{"compound": "Ca2Mg3", "space_group": "P4/mmm", "method": "r2SCAN meta-GGA", "C11 [GPa]": 34.5, "C12 [GPa]": 22.9, "C13 [GPa]": 25.7, "C33 [GPa]": 35.6, "C44 [GPa]": 29.4, "C66 [GPa]": 23.7}